Calculated properties

TaV$_5$Mn$_6$ [Cmmm] | r²SCAN | formation energy per atom -0.16 eV atom⁻¹
FeTeS [Pmn2$_1$] | HSE | calculated E$_g$ 1.12 eV
MnSbSe$_3$ [Pnma] | r2SCAN+rVV10 | stiffness matrix element C$_{44}$ 12.6 GPa | stiffness matrix element C$_{55}$ 17.0 GPa | stiffness matrix element C$_{66}$ 24.2 GPa
SnH$_4$ [C2/c], P = 8 GPa | rVV10 | lowest q = 0 optical phonon frequency ν$_{opt}$ (minus sign if imaginary) 60.90 cm-1